{"compound": "Sb2OSe2", "space_group": "C2/m", "method": "HSE06+D3(BJ)", "bulk modulus B0 [GPa]": 37}
{"compound": "AuCu4Sb", "space_group": "F-43m", "method": "HSE06", "bulk modulus B0 [GPa]": 113}